r2SCAN predicts that the 119Sn Mössbauer spectrum of monoclinic Cu3Sn2Sr (C2/m, #12) has a mean isomer shift δ with respect to CaSnO3 or SnO2 of 1.84 mm/s.
r2SCAN predicts that the 119Sn Mössbauer spectrum of rhombohedral Au3Ca2Sn2 (R-3m, #166) has a mean isomer shift δ with respect to CaSnO3 or SnO2 of 1.96 mm/s.
r2SCAN gives the 119Sn Mössbauer spectrum of tetragonal BaCuPdSn2 (P4/nmm, #129) a mean isomer shift δ with respect to CaSnO3 or SnO2 of 1.96 mm/s.
r2SCAN predicts that the 119Sn Mössbauer spectrum of trigonal Ru6Sn23Y7 (P-3m1, #164) has a mean isomer shift δ with respect to CaSnO3 or SnO2 of 2.11 mm/s.